FeCrB$_4$ (P6/mmm) was studied in MS-PBEl (remark: another spin order may be lower), where its total spin moment equals 3.08 μB per formula unit.
Ga$_2$PtCaO$_5$ (Pnma) was studied in DFT-r2SCAN, where its total spin moment equals 0.00 μB per formula unit.
CoBiO$_2$S (Pmm2) was studied in rev-vdW-DF2, where its total spin moment equals 0.00 μB per formula unit.
CuNaSe (P6$_3$/mmc) was studied in DFT-r2SCAN, where its total spin moment equals 0.00 μB per formula unit.
MnO$_3$ (R-3c) was studied in DFT-r2SCAN, where its total spin moment equals 1.0 μB per formula unit.
Within DFT-r2SCAN, Ca3SnTe4 (P4/mmm) is found to have a total spin moment of 0.00 μB per formula unit.
Within DFT (LDA), V$_2$Zn$_2$Se$_3$S$_3$ (Pm) (remark: another spin order may be lower) is found to have a total spin moment of 2.04 μB per formula unit.
Within DFT-PBEsol, VBa$_2$SeS$_3$ (P2$_1$) (remark: another spin order may be lower) is found to have a total spin moment of 1.00 μB per formula unit.